Computed values

MnZrCl6 (R-3) by r2SCAN+U => volume of the conventional unit cell (hexagonal axes) 595.0 Å³, number of formula units Z 3
Ga4Te3Se (P3m1) by LDA => conventional cell volume 219.9 Å³, number of formula units Z 1
ZnHgMg$_{2}$Se$_{4}$ (I$\bar{4}$2m, tetragonal) by r2SCAN+rVV10 => unit cell volume 411.7 Å³, number of formula units Z 2
Bi$_{2}$S$_{3}$ (P31c, trigonal) by r2SCAN => unit cell volume 534.4 Å³, number of atoms in the cell 20